Simulation summary

compound, symmetry, case, theory, "p-type Seebeck coefficient S (10¹⁹ cm⁻³, 600 K, CRTA) [μV/K]", hole conductivity effective mass at 600 K and a carrier concentration of 10¹⁹ cm⁻³ [m₀], p-type complexity factor Nv*K* at 600 K and p = 10¹⁹ cm⁻³, maximum p-type power factor at 600 K (τ = 10 fs) [μW/(cm K²)], maximum p-type power factor along the best axis at 600 K (τ = 10 fs) [μW/(cm K²)], p-type power factor anisotropy at 600 K (best-axis peak over worst-axis value at the same doping)
tetradymite (Bi2Te2S), R-3m, "temperature: 600, bands: hse06, doping: 19", "Boltzmann transport at a constant relaxation time (r²SCAN's bands fitted to HSE06's, with spin-orbit coupling)", 275, 0.40, 3.0, 28.0, 32.3, 1.7